VFeSb (F-43m) by r²SCAN => interband ε2 (0.5 eV) 72, interband ε2 (0.75 eV) 38, interband ε2 (1 eV) 18, interband ε2 (1.25 eV) 10, interband ε2 (1.5 eV) 11, interband ε2 (2 eV) 14
intermetallic SrLa5 (P4/mmm) by r²SCAN => interband ε2 (3 eV) 7.6, interband ε2 (5 eV) 2.4
intermetallic HfTa5Ru6 (Cmmm) by r²SCAN => interband ε2 (3 eV) 26, interband ε2 (5 eV) 15
C3SiV6 (P2_1/m) by r²SCAN => interband ε2 (3 eV) 14, interband ε2 (5 eV) 12
intermetallic Mg4Ag2Zn3 (P-3m1) by r²SCAN => interband ε2 (0.5 eV) 68, interband ε2 (0.75 eV) 39, interband ε2 (1 eV) 34, interband ε2 (1.25 eV) 52, interband ε2 (1.5 eV) 49, interband ε2 (2 eV) 27
intermetallic TaFe4Ga (F-43m) by r²SCAN => interband ε2 (3 eV) 19, interband ε2 (5 eV) 10
BPPd6 (R-3) by r²SCAN => interband ε2 (3 eV) 10, interband ε2 (5 eV) 8.5
lanthanum magnesium germanide La2Mg6Ge3 (P-62m) by r²SCAN => interband ε2 (3 eV) 19, interband ε2 (5 eV) 5.2
intermetallic Sc2Mg5Zn (Amm2) by r²SCAN => interband ε2 (0.5 eV) 70, interband ε2 (0.75 eV) 46, interband ε2 (1 eV) 32, interband ε2 (1.25 eV) 25, interband ε2 (1.5 eV) 25, interband ε2 (2 eV) 17
zirconium nickel phosphide ZrNiP2 (Pnma) by r²SCAN => interband ε2 (3 eV) 15, interband ε2 (5 eV) 12
lanthanum silver arsenide LaAg2As2 (I4/mmm) by r²SCAN => interband ε2 (3 eV) 11, interband ε2 (5 eV) 7.2
barium platinum zinc phosphide BaPtZn2P (I4mm) by r²SCAN => interband ε2 (0.5 eV) 13, interband ε2 (0.75 eV) 12, interband ε2 (1 eV) 7.2, interband ε2 (1.25 eV) 6.4, interband ε2 (1.5 eV) 9.7, interband ε2 (2 eV) 10
Y5Sn3S (P63/mcm) by r²SCAN => interband ε2 (3 eV) 11, interband ε2 (5 eV) 8.8
ZnGa6Al2 (P-6m2) by r²SCAN => interband ε2 (0.5 eV) 307, interband ε2 (0.75 eV) 138, interband ε2 (1 eV) 74, interband ε2 (1.25 eV) 47, interband ε2 (1.5 eV) 29, interband ε2 (2 eV) 12
lithium lanthanum nickel silicide LiLa2Ni4Si3 (P-4m2) by r²SCAN => interband ε2 (0.5 eV) 76, interband ε2 (0.75 eV) 44, interband ε2 (1 eV) 25, interband ε2 (1.25 eV) 20, interband ε2 (1.5 eV) 17, interband ε2 (2 eV) 16
SrIn6 (P4/nbm) by r²SCAN => interband ε2 (3 eV) 13, interband ε2 (5 eV) 2.8
intermetallic ScPtIn5 (P4/mmm) by r²SCAN => interband ε2 (3 eV) 17, interband ε2 (5 eV) 5.1
nickel hafnium germanide Ni2HfGe (P6_3/mmc) by r²SCAN => interband ε2 (3 eV) 12, interband ε2 (5 eV) 13
LaAuAl (Imm2) by r²SCAN => interband ε2 (3 eV) 9.5, interband ε2 (5 eV) 7.5
SSb4Te2 (R-3m) by r²SCAN+rVV10 => interband ε2 (3 eV) 24, interband ε2 (5 eV) 4.4
intermetallic Ag7Au3Al (P3m1) by r²SCAN => interband ε2 (0.5 eV) 153, interband ε2 (0.75 eV) 64, interband ε2 (1 eV) 46, interband ε2 (1.25 eV) 25, interband ε2 (1.5 eV) 14, interband ε2 (2 eV) 6.3
C3Hf4N2Sc (R-3m) by r²SCAN => interband ε2 (0.5 eV) 30, interband ε2 (0.75 eV) 17, interband ε2 (1 eV) 6.3, interband ε2 (1.25 eV) 3.9, interband ε2 (1.5 eV) 7.2, interband ε2 (2 eV) 6.1
Pd3Ag4Au2 (C2/m) by r²SCAN => interband ε2 (3 eV) 9.5, interband ε2 (5 eV) 4.4
intermetallic Ti4IrIn (C2/m) by r²SCAN => interband ε2 (0.5 eV) 42, interband ε2 (0.75 eV) 41, interband ε2 (1 eV) 43, interband ε2 (1.25 eV) 41, interband ε2 (1.5 eV) 33, interband ε2 (2 eV) 25